Computed values

According to r²SCAN+rVV10, Rb₂HfOF₄ [C2/m] has a conventional cell volume of 551.0 Å³ and a number of atoms in the cell of 32.